Simulation summary

| Compound | Space group | Method | Result |
|---|---|---|---|
| Ba3AlP3 | Cmce | r²SCAN+rVV10 | rms vibrational amplitude of Ba in the a direction at 298 K 0.115 Å; b-axis RMS displacement of Ba at 298 K 0.116 Å; rms displacement of Ba along c at 298 K 0.109 Å; rms vibrational amplitude of Al in the a direction at 298 K 0.099 Å; b-axis RMS displacement of Al at 298 K 0.098 Å; rms displacement of Al along c at 298 K 0.101 Å |
| YMnTeO6 | C2/c, no. 15 | r²SCAN+U | rms vibrational amplitude of Te in the a direction at 298 K 0.054 Å; b-axis RMS displacement of Te at 298 K 0.053 Å; rms displacement of Te along c at 298 K 0.063 Å; rms vibrational amplitude of O in the a direction at 298 K 0.079 Å; b-axis RMS displacement of O at 298 K 0.078 Å; rms displacement of O along c at 298 K 0.083 Å |
| C4H6CdO2S4 | C2/c, no. 15 | r²SCAN+rVV10 | rms vibrational amplitude of Cd in the a direction at 298 K 0.153 Å; b-axis RMS displacement of Cd at 298 K 0.151 Å; rms displacement of Cd along c at 298 K 0.178 Å; rms vibrational amplitude of H in the a direction at 298 K 0.228 Å; b-axis RMS displacement of H at 298 K 0.267 Å; rms displacement of H along c at 298 K 0.212 Å |
| ZnMnTi(PO4)3 | Cc | r²SCAN+U | rms vibrational amplitude of Ti in the a direction at 298 K 0.068 Å; b-axis RMS displacement of Ti at 298 K 0.073 Å; rms displacement of Ti along c at 298 K 0.071 Å; rms vibrational amplitude of P in the a direction at 298 K 0.082 Å; b-axis RMS displacement of P at 298 K 0.068 Å; rms displacement of P along c at 298 K 0.078 Å |
| Be2Sn2AsP3 | C2 | DFT (r2SCAN) | rms vibrational amplitude of As in the a direction at 298 K 0.083 Å; b-axis RMS displacement of As at 298 K 0.080 Å; rms displacement of As along c at 298 K 0.082 Å; rms vibrational amplitude of P in the a direction at 298 K 0.080 Å; b-axis RMS displacement of P at 298 K 0.081 Å; rms displacement of P along c at 298 K 0.081 Å |
| ZnInGaO4 | Cmcm, no. 63 | DFT (r2SCAN) | rms vibrational amplitude of Zn in the a direction at 298 K 0.103 Å; b-axis RMS displacement of Zn at 298 K 0.073 Å; rms displacement of Zn along c at 298 K 0.079 Å; rms vibrational amplitude of In in the a direction at 298 K 0.072 Å; b-axis RMS displacement of In at 298 K 0.065 Å; rms displacement of In along c at 298 K 0.061 Å |
| TaVO5 | P21/c, no. 14 | DFT (r2SCAN) | rms vibrational amplitude of Ta in the a direction at 298 K 0.073 Å; b-axis RMS displacement of Ta at 298 K 0.069 Å; rms displacement of Ta along c at 298 K 0.074 Å; rms vibrational amplitude of V in the a direction at 298 K 0.069 Å; b-axis RMS displacement of V at 298 K 0.072 Å; rms displacement of V along c at 298 K 0.074 Å |
| Li10Zn4O9 | P42/nmc, no. 137 | DFT (r2SCAN) | rms displacement of Li along c at 298 K 0.095 Å; Li RMS displacement ⊥ c at 298 K 0.101 Å; rms displacement of Zn along c at 298 K 0.085 Å; Zn RMS displacement ⊥ c at 298 K 0.076 Å; rms displacement of O along c at 298 K 0.077 Å; O RMS displacement ⊥ c at 298 K 0.078 Å |
| Mg3Mn2O8 | Cmce, no. 64 | r²SCAN+U | rms vibrational amplitude of O in the a direction at 298 K 0.078 Å; b-axis RMS displacement of O at 298 K 0.081 Å; rms displacement of O along c at 298 K 0.080 Å |
| CuMnSbS4 | Imma, no. 74 | DFT (r2SCAN) | rms vibrational amplitude of Sb in the a direction at 298 K 0.100 Å; b-axis RMS displacement of Sb at 298 K 0.085 Å; rms displacement of Sb along c at 298 K 0.095 Å; rms vibrational amplitude of S in the a direction at 298 K 0.098 Å; b-axis RMS displacement of S at 298 K 0.097 Å; rms displacement of S along c at 298 K 0.100 Å |
| KCaF3 | Pnma | DFT (r2SCAN) | rms vibrational amplitude of K in the a direction at 298 K 0.141 Å; b-axis RMS displacement of K at 298 K 0.151 Å; rms displacement of K along c at 298 K 0.143 Å; rms vibrational amplitude of Ca in the a direction at 298 K 0.092 Å; b-axis RMS displacement of Ca at 298 K 0.094 Å; rms displacement of Ca along c at 298 K 0.094 Å |
| Na3LiP2O7 | C2221, no. 20 | DFT (r2SCAN) | rms vibrational amplitude of P in the a direction at 298 K 0.088 Å; b-axis RMS displacement of P at 298 K 0.089 Å; rms displacement of P along c at 298 K 0.083 Å; rms vibrational amplitude of O in the a direction at 298 K 0.118 Å; b-axis RMS displacement of O at 298 K 0.121 Å; rms displacement of O along c at 298 K 0.115 Å |
| Ag2HgGeTe3S | Cm, no. 8 | r²SCAN+rVV10 | rms vibrational amplitude of Ag in the a direction at 298 K 0.195 Å; b-axis RMS displacement of Ag at 298 K 0.211 Å; rms displacement of Ag along c at 298 K 0.207 Å; rms vibrational amplitude of Hg in the a direction at 298 K 0.230 Å; b-axis RMS displacement of Hg at 298 K 0.167 Å; rms displacement of Hg along c at 298 K 0.185 Å |
| SrHfF6 | P21/c, no. 14 | DFT (r2SCAN) | rms vibrational amplitude of Sr in the a direction at 298 K 0.117 Å; b-axis RMS displacement of Sr at 298 K 0.115 Å; rms displacement of Sr along c at 298 K 0.094 Å; rms vibrational amplitude of Hf in the a direction at 298 K 0.099 Å; b-axis RMS displacement of Hf at 298 K 0.099 Å; rms displacement of Hf along c at 298 K 0.088 Å |
| NiIn2GeO6 | R3, no. 146 | r²SCAN+U | rms displacement of O along c at 298 K 0.075 Å; O RMS displacement ⊥ c at 298 K 0.068 Å |
| CaMn2Bi2 | P21/m, no. 11 | DFT (r2SCAN) | rms vibrational amplitude of Bi in the a direction at 298 K 0.113 Å; b-axis RMS displacement of Bi at 298 K 0.127 Å; rms displacement of Bi along c at 298 K 0.117 Å |
| GeSb2Te4 | Pbam, no. 55 | r²SCAN+rVV10 | rms vibrational amplitude of Te in the a direction at 298 K 0.162 Å; b-axis RMS displacement of Te at 298 K 0.141 Å; rms displacement of Te along c at 298 K 0.144 Å |
| Sc4Bi3Te | Cmmm | r²SCAN+rVV10 | rms vibrational amplitude of Te in the a direction at 298 K 0.091 Å; b-axis RMS displacement of Te at 298 K 0.091 Å; rms displacement of Te along c at 298 K 0.091 Å |
| Hg2As3Br | C2/c | r²SCAN+rVV10 | rms vibrational amplitude of Br in the a direction at 298 K 0.127 Å; b-axis RMS displacement of Br at 298 K 0.123 Å; rms displacement of Br along c at 298 K 0.182 Å |
| TlTbTe2 | R-3m | r²SCAN+rVV10 | rms displacement of Tl along c at 298 K 0.145 Å; Tl RMS displacement ⊥ c at 298 K 0.152 Å; rms displacement of Tb along c at 298 K 0.111 Å; Tb RMS displacement ⊥ c at 298 K 0.094 Å; rms displacement of Te along c at 298 K 0.105 Å; Te RMS displacement ⊥ c at 298 K 0.099 Å |